r²SCAN+rVV10 run on rhombohedral PbInRh3S2 (space group R-3m, #166) finished: plasma frequency for light polarized along b = 0.56 eV, unscreened plasma frequency along c = 0.30 eV, intraband plasma frequency maximised over crystal directions = 0.56 eV